Calculated properties

- TiZnCdSe4 (I-4, no. 82): PET-OMat-S (machine-learned potential) modulus of rigidity (Hill average) 12.37 GPa, VRH Young's modulus 31.78 GPa, stiffness matrix element C11 36.50 GPa, stiffness matrix element C12 17.59 GPa, stiffness matrix element C13 19.37 GPa, stiffness matrix element C33 36.04 GPa
- Ti3Si5C8 (P3m1, no. 156), -1% biaxial strain in the (11-20) plane: MACE-MPA-0 (machine-learned potential) energy relative to the unstrained structure 2.169 meV/atom, half-trace of the in-plane stress tensor (compression negative) -3.027 GPa